Simulation summary

MoTe2/PtSeTe vdW heterojunction | HSE06 with r2SCAN's spin-orbit shift | computed energy gap of PtSeTe: 1.13 eV | computed energy gap of MoTe2: 1.37 eV
diiron arsenide in P4/nmm, #129 | r2SCAN+rVV10 | E_form: -0.04 eV atom⁻¹
theta-aluminum(III) oxide in C2/m, #12, F_O-V_O associate | r²SCAN | metastable transition level ε(+2/+3) measured from the VBM: 2.30 eV | metastable transition level ε(+1/+2) measured from the VBM: 1.55 eV
BaMgP2O7 in P21/c, (10-2) surface | r²SCAN | surface formation energy: 0.72 J m-2
cesium calcium copper bromide (Cs2CaCuBr5) in Cmc21, #36 | r2SCAN+rVV10 | ΔE_hull: 36 meV atom⁻¹ | cohesive energy (E_coh): 3.46 eV atom⁻¹ | ρ: 4.09 g/cm3
MnTi(BO3)2 in R-3, #148, at 300 kelvin | r2SCAN+U | intragrain lattice thermal conductivity along a for a grain size of 100 nm: 7.6 W/(m K) | single-grain lattice thermal conductivity κl (b axis, 100 nm grain): 7.6 W/(m K) | intragrain lattice thermal conductivity along c for a grain size of 100 nm: 4.5 W/(m K)
intermetallic Ca3MgAg5La3 in Imm2, #44 | r²SCAN | E_form: -0.26 eV atom⁻¹
amorphous Zr81Y19 oxide | r2SCAN+rVV10 (remark: a learned potential made the glass) | mass density: 5.43 g/cm3
rubidium platinum hydride (RbPtH2) in Cmcm, #63 | PET-MAD-S 1.6 (machine-learned potential) | lowest zone-center optical phonon frequency (negative if imaginary): 51.85 cm^-1
Lu2Mn2O3Se2 in I4/mmm, #139 | TM (remark: not the ground state) | total magnetic moment per atom: 0.82 μ_B/atom
barium lead strontium oxide (Ba2PbSrO4) in P4/mmm, #123 | r²SCAN | ρ: 6.780 g/cm3 | mean nearest-neighbor separation: 2.682 Å | a-axis length: 5.378 Å | c-axis length: 5.364 Å | average bond length from Ba to its 6 closest atoms: 2.687 Å | average bond length from Pb to its 6 closest atoms: 2.687 Å
dizinc stannate in Cmmm, #65 | GW (G0W0 from r2SCAN) | computed lowest direct bandgap: 2.90 eV | renormalisation factor Z at the valence-band maximum: 0.75 | quasiparticle weight at the conduction band minimum: 0.83 | computed band gap in the presence of spin-orbit coupling: 2.81 eV | computed direct band gap with SOC: 2.90 eV